Computed values

Task: estimate the HSE06 result for Ta2NbGa2 in P4/mbm.
Answer: lowest optical phonon at the zone centre (negative if imaginary) 74.61 cm⁻¹

Q: What does r²SCAN give for Co4Pt in #74?
A: The volume is 11.9 Å³/atom.